Calculated properties

Bi3 La2 Rh4 (Cmce, #64)
functional: r²SCAN
electrons per atom (filled shells, La 5d): 2.1
band centre from the Fermi level (filled shells, La 5d): -2.75 eV
electrons per atom (filled shells, La 4f): 0.2
band centre from the Fermi level (filled shells, La 4f): -1.95 eV
electrons per atom (filled shells, Rh 4d): 8.5
band centre from the Fermi level (filled shells, Rh 4d): -2.39 eV

Ag5 Al1 (Cmmm, #65), neutral missing Ag atom (site 2 of 3), supercell size: 36 atoms
functional: r²SCAN
mean outward shift of the defect site's first shell of neighbours: -0.041 Å
largest shift of a host atom: 0.177 Å

K2ZrSi3O9 (P63/m)
functional: HSE
electronic permittivity: 2.63
refractive index: 1.62
birefringence: 0.038
reflectance below the gap: 0.056
electronic polarisability: 17.9 Å³ per formula unit
lab value: refractive index = 1.653 (wadeite, at 589 nm, along c); K2ZrSi3O9 (wadeite, P-6): size of the birefringence = 0.03 (at 589 nm)

Ga2 Mg2 S2 Se3 (P-3m1, #164)
functional: SevenNet-l3i5+D3(BJ) (machine-learned potential)
elastic constant C44: 15.65 GPa
Poisson's ratio (Hill average): 0.282

Ag2ZnSiO4 (Pc)
functional: r2SCAN + SOC
remark: The undoped crystal's own electrons and holes change the coefficient by 10 μV/K or more up to 10¹⁹ per cm³ at 900 K, and the second set's often at heavier doping and lower temperature too. Those values, of which some even have their sign reversed, hang on the gap, and on giving electrons and holes the same relaxation time. r2SCAN usually makes a gap too narrow. HSE06 gives these bands a gap of 2.18 eV; The holes are so heavy that they may hop rather than move in bands, which the calculation assumes
undoped Seebeck coefficient with scattering by density of states (600 K): -774 μV/K
undoped Seebeck coefficient with scattering by density of states (900 K): -499 μV/K

IrAg7 (Fm-3m), +3% biaxial strain in the (001) plane
functional: r2SCAN+SOC
density of states within about 0.2 eV of the Fermi level: 0.399 states/eV per atom
energy relative to the unstrained cell: 7.642 meV/atom
mean in-plane stress, positive in tension: 2.146 GPa

Ge4 Hf4 Nb1 (Pnma, #62), (101) surface
functional: r²SCAN
work function: 4.2 eV

NaCl-type LiBr
functional: r²SCAN
nearest neighbours (Li–Br): 2.74 Å

wurtzite GaN (P63mc), Li on Ga's site next to Li on Ga's site
functional: r²SCAN
metastable transition level above valence band (-2/-3): 0.96 eV

Hg2 Mg1 Te3 (Cmc2_1, #36)
functional: r2SCAN+rVV10 shifted to the HSE06 gap
refractive index at long wavelengths: 2.90
electronic permittivity: 8.40
refractive index at 589 nm: 3.27
birefringence at long wavelengths: 0.016
birefringence at 589 nm: 0.035
onset of direct absorption at 1 per μm: 1.18 eV

Hg4 Mg1 Se5 (I-4m2, #119)
functional: r2SCAN + SOC
remark: The undoped crystal's own electrons and holes change the coefficient by 10 μV/K or more up to 10¹⁹ per cm³ at 300 K, up to 10²⁰ at 600 K and up to 10²⁰ at 900 K, and the second set's often at heavier doping and lower temperature too. Those values, of which some even have their sign reversed, hang on the gap, and on giving electrons and holes the same relaxation time. r2SCAN can close a real gap. HSE06 gives these bands a gap of 0.32 eV
undoped conductivity over relaxation time (300 K): 0.53 ×10¹⁸ per Ω m s
undoped conductivity over relaxation time (600 K): 1.5 ×10¹⁸ per Ω m s
undoped conductivity over relaxation time (900 K): 2.7 ×10¹⁸ per Ω m s

La5Ni2In (I4/mcm)
functional: r²SCAN
states at the Fermi level: 0.86 per eV per atom

O8 P2 Pb1 Th1 (P-1, #2)
functional: r²SCAN
electrons per atom (filled shells, Pb 6s): 1.9
band centre from the valence band top (filled shells, Pb 6s): -4.42 eV
electrons per atom (filled shells, Pb 6p): 0.8
band centre from the valence band top (filled shells, Pb 6p): -3.76 eV
electrons per atom (filled shells, Th 6d): 1.3
band centre from the valence band top (filled shells, Th 6d): -4.18 eV

CaCuO2 (Cmmm)
functional: r²SCAN
mean on site force constant (Ca): 116 N/m
mean on site force constant (Cu): 238 N/m
mean on site force constant (O): 152 N/m

Ga3 Pt1 Sr1 (Cmcm, #63)
functional: r²SCAN
remark: metallic, and in good metals electrons carry most of the heat
bulk over shear modulus: 1.90
longitudinal sound speed: 4.08 km/s
transverse sound speed: 2.27 km/s
mean sound speed: 2.53 km/s
Debye temperature: 277 K
minimum lattice thermal conductivity: 0.65 W/(m K)

CaGeO3 perovskite (Pnma, #62)
functional: r2SCAN with HSE06 band edges
p type limit above valence band: 1.07 eV
n type limit below conduction band: -0.23 eV

Hf1 O4 Zn2 (P4_122, #91)
functional: B3LYP
calculated least direct gap: 4.78 eV
calculated band gap with spin-orbit coupling: 4.78 eV
density: 7.30 g/cm³
energy above competing phases: 93 meV/atom

Ca1 O12 Pd3 Ti4 (Im-3, #204)
functional: r2SCAN + SOC
remark: The undoped crystal's own electrons and holes change the coefficient by 10 μV/K or more up to 10¹⁹ per cm³ at 600 K and up to 10²⁰ at 900 K, and the second set's often at heavier doping and lower temperature too. Those values, of which some even have their sign reversed, hang on the gap, and on giving electrons and holes the same relaxation time. r2SCAN usually makes a gap too narrow. HSE06 gives these bands a gap of 2.12 eV; The holes are so heavy that they may hop rather than move in bands, which the calculation assumes
undoped carriers of each sign (600 K): 5.5e+17 per cm³
undoped carriers of each sign (900 K): 1.4e+19 per cm³

Cl6 In1 K1 U1 (P-31c, #163)
functional: r2SCAN+U shifted to the HSE06 gap
refractive index at long wavelengths: 1.73
electronic permittivity: 2.98
refractive index at 589 nm: 1.77
birefringence at long wavelengths: 0.055
birefringence at 589 nm: 0.064
Abbe number: 24

Mg1 Se4 Zn3 (I-42m, #121), antisite Zn on the Se sublattice
functional: r2SCAN with HSE06 band edges
zero phonon line (hole capture at charge +1): 1.41 eV
relaxation energy (hole capture at charge +1): 0.63 eV
mean phonon energy (hole capture at charge +1): 18 meV
lower bound on the Huang Rhys factor (hole capture at charge +1): 34.7
classical barrier to nonradiative capture (hole capture at charge +1): 0.24 eV
emission peak if radiative (hole capture at charge +1): 0.78 eV

C2H10Li2N2O8S2 (C2/c, #15)
functional: r2SCAN+rVV10
electrons per atom (filled shells, H 1s): 0.6
band centre from the valence band top (filled shells, H 1s): -5.82 eV
electrons per atom (filled shells, S 3p): 1.2
band centre from the valence band top (filled shells, S 3p): -5.76 eV

MgGeTeO6 (P-31c), Ge on Mg's site, in equilibrium with the phases into which the crystal would decompose
functional: r2SCAN with HSE06 band edges
remark: further charges may be stable
formation energy with Fermi level in mid gap: 2.12 eV

brownmillerite Ca2MnGaO5 (Ima2, #46)
functional: r2SCAN+U
net magnetic moment: 0.4 μB/atom

Cu3 Ga4 Pt1 Sr2 (P-4m2, #115)
functional: r²SCAN
elastic constant (C11): 115 GPa
elastic constant (C12): 33.4 GPa
elastic constant (C13): 68.2 GPa
elastic constant (C33): 100 GPa
elastic constant (C44): 38.0 GPa
elastic constant (C66): 23.5 GPa